Computed values

Task: estimate the r²SCAN result for Ti₂Si in P6₃/mmc, No. 194.
Answer: reflectance trough wavelength 400 nm and minimum reflectance of the dip 45 %